Simulation summary

r2SCAN gives AsCdPSi (Cc) an RMS atomic displacement (Cd, a axis, 298 K) of 0.112 Å, an rms vibrational amplitude of Cd in the b direction at 298 K of 0.113 Å, a root mean square atomic displacement (Cd, ∥ c, 298 K) of 0.120 Å, an RMS atomic displacement (Si, a axis, 298 K) of 0.086 Å, an rms vibrational amplitude of Si in the b direction at 298 K of 0.086 Å and a root mean square atomic displacement (Si, ∥ c, 298 K) of 0.085 Å.

r2SCAN gives AsLaOZn (R3̄m) a root mean square atomic displacement (O, ∥ c, 298 K) of 0.083 Å and an O RMS displacement ⊥ c at 298 K of 0.088 Å.

r2SCAN gives BNd₃O₉W (P6₃) a root mean square atomic displacement (Nd, ∥ c, 298 K) of 0.068 Å, a Nd RMS displacement ⊥ c at 298 K of 0.068 Å, a root mean square atomic displacement (W, ∥ c, 298 K) of 0.058 Å, a W RMS displacement ⊥ c at 298 K of 0.060 Å, a root mean square atomic displacement (B, ∥ c, 298 K) of 0.075 Å and a B RMS displacement ⊥ c at 298 K of 0.072 Å.

r2SCAN gives Ca2MnAs2 (Cmc21) an RMS atomic displacement (As, a axis, 298 K) of 0.085 Å, an rms vibrational amplitude of As in the b direction at 298 K of 0.096 Å and a root mean square atomic displacement (As, ∥ c, 298 K) of 0.104 Å.

r2SCAN predicts that CaTi(SO4)3 (R3c) has a root mean square atomic displacement (O, ∥ c, 298 K) of 0.129 Å and an O RMS displacement ⊥ c at 298 K of 0.128 Å.

r²SCAN+U gives CoInO₆Sr₃ (R3̄c) a root mean square atomic displacement (Sr, ∥ c, 298 K) of 0.072 Å, a Sr RMS displacement ⊥ c at 298 K of 0.071 Å, a root mean square atomic displacement (Co, ∥ c, 298 K) of 0.052 Å, a Co RMS displacement ⊥ c at 298 K of 0.057 Å, a root mean square atomic displacement (In, ∥ c, 298 K) of 0.054 Å and an In RMS displacement ⊥ c at 298 K of 0.067 Å.

r2SCAN predicts that AlF₆LiMg (P321) has a root mean square atomic displacement (Li, ∥ c, 298 K) of 0.118 Å, a Li RMS displacement ⊥ c at 298 K of 0.111 Å, a root mean square atomic displacement (Mg, ∥ c, 298 K) of 0.077 Å, a Mg RMS displacement ⊥ c at 298 K of 0.078 Å, a root mean square atomic displacement (Al, ∥ c, 298 K) of 0.075 Å and an Al RMS displacement ⊥ c at 298 K of 0.070 Å.

r2SCAN predicts that Cu₁₁O₂₆V₆ (P1̄) has an RMS atomic displacement (O, a axis, 298 K) of 0.097 Å, an rms vibrational amplitude of O in the b direction at 298 K of 0.097 Å and a root mean square atomic displacement (O, ∥ c, 298 K) of 0.083 Å.

r²SCAN+rVV10 predicts that CuGeS₃ (P2₁/m) has an RMS atomic displacement (Cu, a axis, 298 K) of 0.104 Å, an rms vibrational amplitude of Cu in the b direction at 298 K of 0.104 Å, a root mean square atomic displacement (Cu, ∥ c, 298 K) of 0.167 Å, an RMS atomic displacement (Ge, a axis, 298 K) of 0.091 Å, an rms vibrational amplitude of Ge in the b direction at 298 K of 0.089 Å and a root mean square atomic displacement (Ge, ∥ c, 298 K) of 0.136 Å.

r²SCAN+rVV10 predicts that Ba₃OTe₂ (Pnma) has an RMS atomic displacement (Ba, a axis, 298 K) of 0.114 Å, an rms vibrational amplitude of Ba in the b direction at 298 K of 0.111 Å, a root mean square atomic displacement (Ba, ∥ c, 298 K) of 0.111 Å, an RMS atomic displacement (O, a axis, 298 K) of 0.116 Å, an rms vibrational amplitude of O in the b direction at 298 K of 0.121 Å and a root mean square atomic displacement (O, ∥ c, 298 K) of 0.115 Å.

r2SCAN predicts that BiO₆ScTe (P3̄1c) has a root mean square atomic displacement (O, ∥ c, 298 K) of 0.092 Å and an O RMS displacement ⊥ c at 298 K of 0.085 Å.

r²SCAN+U predicts that Ba₂FMnO₃ (P4/nmm) has a root mean square atomic displacement (F, ∥ c, 298 K) of 0.131 Å and a F RMS displacement ⊥ c at 298 K of 0.130 Å.

r2SCAN predicts that CuGaSe₄Si (I4̄) has a root mean square atomic displacement (Cu, ∥ c, 298 K) of 0.125 Å, a Cu RMS displacement ⊥ c at 298 K of 0.127 Å, a root mean square atomic displacement (Ga, ∥ c, 298 K) of 0.101 Å, a Ga RMS displacement ⊥ c at 298 K of 0.098 Å, a root mean square atomic displacement (Si, ∥ c, 298 K) of 0.088 Å and a Si RMS displacement ⊥ c at 298 K of 0.097 Å.

r2SCAN gives Ho2ZnS4 (Pnma) an RMS atomic displacement (S, a axis, 298 K) of 0.097 Å, an rms vibrational amplitude of S in the b direction at 298 K of 0.097 Å and a root mean square atomic displacement (S, ∥ c, 298 K) of 0.094 Å.

r2SCAN gives AgF₄Hg (I4/mcm) a root mean square atomic displacement (Ag, ∥ c, 298 K) of 0.086 Å, an Ag RMS displacement ⊥ c at 298 K of 0.104 Å, a root mean square atomic displacement (Hg, ∥ c, 298 K) of 0.096 Å, a Hg RMS displacement ⊥ c at 298 K of 0.090 Å, a root mean square atomic displacement (F, ∥ c, 298 K) of 0.130 Å and a F RMS displacement ⊥ c at 298 K of 0.124 Å.

r2SCAN predicts that As₂MgO₈Sn (C2/m) has an RMS atomic displacement (As, a axis, 298 K) of 0.067 Å, an rms vibrational amplitude of As in the b direction at 298 K of 0.061 Å, a root mean square atomic displacement (As, ∥ c, 298 K) of 0.071 Å, an RMS atomic displacement (O, a axis, 298 K) of 0.086 Å, an rms vibrational amplitude of O in the b direction at 298 K of 0.087 Å and a root mean square atomic displacement (O, ∥ c, 298 K) of 0.083 Å.